DFT results

When tetragonal TaMoN in P4/nmm is calculated with r²SCAN, the exothermicity of reaction with solid S is 1.49 eV per S atom and the relative mass increase Δm/m0 for the first S uptake step is 22.0 %.